Computed values

| Formula | Method | Remark | Magnitude of the spin polarization at the Fermi level [%] |
|---|---|---|---|
| orthorhombic CaFeO3 | r2SCAN meta-GGA | the magnetic order is undecided | 2 |